Simulation summary

Si: the Si(001) surface with 2 Cl and 1 Si added, structure c7a43a by PBEsol => E − E_initial 0.43 eV
Cu: the Cu(111) surface with 2 C and 3 O added, structure b21895 by PBEsol => E − E_initial -1.10 eV
HfO2: polar orthorhombic HfO2 with 4 C and 1 N added, and 3 O removed, in charge state +1, structure 8e3c78 by DFT-r2SCAN => E − E_initial -1.05 eV
AlN: AlN with 2 O added and 3 N removed, in charge state +2, structure 62e3cc by PBEsol => E − E_initial -1.20 eV
TiN: the TiN(001) surface with 1 N, 1 Si and 1 Ti added, structure aa2dc4 by DFT-r2SCAN => E − E_initial -4.41 eV
SiO2: α-quartz with 1 B and 2 N added, and 1 O and 1 Si removed, structure 755a5a by PBEsol => E − E_initial -0.28 eV
MoSe2: monolayer MoSe2 with 3 O and 1 H added, and 1 Se removed, structure adb2e0 by PBEsol => E − E_initial -0.05 eV
GaN: GaN with 2 Mg, 1 O and 2 H added, and 2 Ga and 1 N removed, in charge state −1, structure f5b327 by PBEsol => E − E_initial -1.52 eV